DFT results

intermetallic CePdSn [P-62m] by r²SCAN => volume of the unit cell 210.2 Å³, number of formula units Z 3, volume per atom 23.36 Å³
LaNiC2 (lanthanum nickel dicarbide) [Amm2] by PBE0 => volume of the unit cell (8 atoms) 110.5 Å³